Simulation summary

Ca11Au4In9 [Cmmm] | r2SCAN | E_form: -0.68 eV per atom
Na2BO2(OH) [Pnma], at 300 K | r2SCAN | median group velocity of heat-carrying phonons: 2.7 km s⁻¹
Zr6MoAu [I4/mmm] | r2SCAN | resistivity–mean free path product along the worst axis: 17.9 ×10⁻¹⁶ Ω m²
ordered Sr1.5Ca0.5Pt3Zn [R3m] | r2SCAN | V/N: 19.5 Å³/atom
Ca2CuN2 [I4/mmm] | r2SCAN | magnetization M: 0.19 μ_B/atom
GdZn3N3 [P63/mmc] | r2SCAN shifted to the HSE06 gap | zero-frequency electronic refractive index: 2.61 | ion-clamped dielectric constant: 6.79 | refractive index at 589 nm: 2.81 | zero-frequency electronic birefringence Δn(0): 0.039 | Δn at 589 nm: 0.072 | direct absorption onset at α = 1 μm⁻¹: 1.83 eV
MoS2 (molybdenum(IV) sulfide) [P63/mmc], phosphorus-on-sulfur substitution, in the growth that favours it most | r2SCAN+rVV10 with HSE06 band edges (remark: The perfect crystal gains by a distortion that a defect or a carrier set off in another calculation, so it is probably unstable at 0 K, and these numbers are for the undistorted form) | E_form (E_F at midgap): 0.94 eV
Sb2Se2S [R3m], electrons | HSE06+SOC | thermopower at 300 K for a doping level of 1e+18 cm⁻³: -327 uV/K | thermopower at 300 K for a doping level of 1e+19 cm⁻³: -148 uV/K | thermopower at 300 K for a doping level of 1e+20 cm⁻³: -53 uV/K
AuScS2 [R-3m] | PET-OMAD-S (machine-learned potential) | lowest q = 0 optical phonon frequency ν_opt (minus sign if imaginary): 74.53 1/cm
Sm6WO12 [R-3] | r2SCAN shifted to the HSE06 gap | zero-frequency electronic refractive index: 2.04 | ion-clamped dielectric constant: 4.16 | refractive index at 589 nm: 2.09 | zero-frequency electronic birefringence Δn(0): 0.040 | Δn at 589 nm: 0.043 | Abbe coefficient: 30
PbICl (lead chloroiodide) [Pnma] | HSE06 | ion-clamped dielectric constant: 6.41 | index of refraction: 2.53 | Δn: 0.121 | reflectance R (hν < E_g): 0.188 | optical polarizability: 13.9 Å³ per formula unit
NaB3H8 (sodium octahydridotriborate) [Pmn21] | r2SCAN | refractive index for polarisation parallel to the a-axis: 1.683 | refractive index n_b (E ∥ b): 1.651 | index of refraction for c-polarized light: 1.614
C6H6N4O2 [P-1], +2% biaxial strain in the (100) plane | HISS (remark: doubtful) | m_e*: 2.07 m₀
ordered crystalline indium gallium zinc oxide, W_i diffusion, q = +4 | RPA+ on r2SCAN's orbitals (remark: In r2SCAN a form with the displaced host atom further from the guest, or the host further rearranged, lies up to 0.8 eV below the lowest compact form; this method missed its lab check) | E_mig for diffusion along [0 1 0]: 1.25 eV
Ca3Ge2Si2 [C2/m] | r2SCAN | E_form: -0.58 eV per atom
CuSi2P3 [Imm2], at 600 K | r2SCAN | a-axis κ_ph within one 100 nm crystallite: 8.8 W/mK | b-axis lattice thermal conductivity of a single 100 nm grain: 4.7 W/mK | phonon thermal conductivity in the c direction inside one 100 nm grain: 4.6 W/mK
Li2AgNpCl8 [P-1] | r2SCAN+rVV10 | m_e*: 2.80 m₀
ordered Ga0.75Al0.25P0.5Sb0.5 [Cmm2] | SevenNet-0 (machine-learned potential) | V/N: 24.8 Å³/atom
Na3VO3S [R3c] | r2SCAN | √⟨u²⟩ per Cartesian component for Na at 298 K: 0.137 Å | √⟨u²⟩ per Cartesian component for V at 298 K: 0.102 Å | √⟨u²⟩ per Cartesian component for O at 298 K: 0.128 Å | √⟨u²⟩ per Cartesian component for S at 298 K: 0.123 Å
K2SeI4 [I4/mmm], +3.38% shear strain between [001] and [110] | r2SCAN | lowest q = 0 optical phonon frequency ν_opt (minus sign if imaginary): 30.39 1/cm | ⟨ε_∞⟩: 4.077 | direction-averaged n(0): 2.019
TlBiVBr6 [P-31c] | r2SCAN+U+rVV10 shifted to the HSE06 gap | ordinary refractive index at 589 nm: 2.22 | refractive index along the c axis at 589 nm: 2.17
BiAsO4 (bismuth(III) arsenate) [Pbcn] | PBEsol | m_e*: 0.69 m₀
(105)-oriented La2Co2O3Se2 surface [I4/mmm] | r2SCAN | valence band maximum below the vacuum level: 3.93 eV
(2-1-12)-oriented Sc7As3S6 surface [P-31m] | r2SCAN | surface energy: 0.60 J m-2
GeBi2Se4 [R3m] | vdW-DF3-opt2 | E_form: -0.31 eV per atom
VMoNi6 [Pmm2] | r2SCAN | V/N: 11.2 Å³/atom
Co7Al [Fm-3m], -1.5% uniaxial strain along [001] | PBEsol | lowest q = 0 optical phonon frequency ν_opt (minus sign if imaginary): 89.76 1/cm
CeRuAsO [P4/nmm] | r2SCAN | C11: 209 GPa | C12: 86.4 GPa | C13: 63.4 GPa | C33: 93.0 GPa | C44: 49.9 GPa | C66: 101 GPa
LiAu5 [Cmmm] | r2SCAN | E_form: -0.25 eV per atom
Mg4HgS5 [R3m], Mg vacancy, site 3a at 0 0 0, in the growth that favours it most | r2SCAN with HSE06 band edges | E_form (E_F at midgap): 1.73 eV
(001)-oriented ZrNbSn surface [I4/mmm], 15.4 Å film | r2SCAN | electronic density of states near the Fermi level (within about 0.2 eV): 0.607 states/eV per atom
LuCoIr2B2 [Cmmm] | r2SCAN | V_zz(Lu): 14.0 ×10²¹ V/m² | quadrupole asymmetry parameter for lutetium: 0.83 | modulus of the lutetium nuclear quadrupole coupling e²Qq/h: 1183 MHz | highest pure quadrupole resonance frequency of lutetium: 235 MHz | V_zz(Co): -1.29 ×10²¹ V/m² | quadrupole asymmetry parameter for cobalt: 0.42